Calculated properties

Within HSE06 hybrid DFT, amorphous Si83Sc9Ti8 oxynitride with 9% N (remark: a learned potential made the glass) is found to have a theoretical gap with tail states of 3.916 eV. glassy Si0.91Ti0.09O1.505N0.33 was studied in HSE06 hybrid DFT (remark: a learned potential made the glass), where its theoretical gap with tail states equals 3.509 eV. glassy 78SiO2-22MgO (mol%) was studied in HSE06 hybrid DFT (remark: a learned potential made the glass), where its theoretical gap with tail states equals 5.566 eV. Within HSE06 hybrid DFT, glassy Si0.43La0.37Ta0.2O0.978N0.625 (remark: a learned potential made the glass) is found to have a theoretical gap with tail states of 3.866 eV.